DFT results

r2SCAN gives FePd2 [I4/mmm] an absorption cross section per particle volume (C_abs/V) for a small sphere immersed in water, 400 to 700 nm of 15 μm²/μm³ and an absorption cross section per particle volume (C_abs/V) for a small sphere immersed in water, 700 to 1350 nm of 4.2 μm²/μm³.
r2SCAN+rVV10 predicts that Cd2TeSe [P-4m2, tetragonal] has an elastic stiffness constant C11 of 71.7 GPa, an elastic stiffness constant C12 of 30.2 GPa, an elastic stiffness constant C13 of 42.4 GPa, an elastic stiffness constant C33 of 57.4 GPa, an elastic stiffness constant C44 of 19.5 GPa and an elastic stiffness constant C66 of 8.1 GPa.
N12 predicts that RbAu3Si [R3m] (+1% biaxial strain in the (11-20) plane) has a computed E_gap of 0.00 eV.
r2SCAN predicts that SiO2 [I-42d, tetragonal] (remark: signs depend on the cell's orientation) has an electronic term of the EO tensor element r41 of -0.36 pm/V and an electronic term of the EO tensor element r63 of -0.36 pm/V.